Calculated properties

Cd4MgO5 [P3m1] by r²SCAN+rVV10 → cell volume V 305.0 Å³, number of formula units Z 2, volume per atom 15.25 Å³
CGe6Si [P3m1] by DFT-r2SCAN → conventional cell volume 157.3 Å³, number of atoms in the cell 8
AlZnAuTi [F-43m] by DFT-r2SCAN → cell volume V (16 atoms) 252.2 Å³
FeB-type CuY [Pnma] by DFT-r2SCAN → unit-cell volume (Z = 4) 172.2 Å³, volume per atom 21.52 Å³